Computed values

compound, symmetry, functional, valence spin splitting [meV], valence spin splitting coefficient α [eV Å], conduction spin splitting [meV], conduction spin splitting coefficient α [eV Å]
C20H13I, "R-3, #148", r²SCAN + spin-orbit coupling, 0.00, 0.00, 0.00, 0.00
RbSrGeCl5, "C2/c, #15", r²SCAN + spin-orbit coupling, 0.00, 0.00, 0.00, 0.00